Within r2SCAN, LaPaPt2Ge2 [P-3m1] is found to have a unit-cell volume (Z = 1) of 129.8 Å³. Within SCAN+rVV10, monoclinic AuP<sub>3</sub>O<sub>8</sub> [#12] is found to have a unit-cell volume of 298.1 Å³ and a number of formula units Z of 2.